DFT results

Q: What does DFT-r2SCAN give for Ag substituting for Au in Sr2AuGe3 (space group Fmmm) (1 in 4)?
A: The near-Fermi-level density of states (DOS, window half-width ≈ 0.4 eV) is 0.213 states/eV per atom.

Task: estimate the SOGGA result for neutral Pt_{Cu} in Cu4 Pd4 Pt1 (space group No. 139) (27-atom cell).
Answer: near-Fermi-level density of states (DOS, window half-width ≈ 0.4 eV) 1.029 states/eV per atom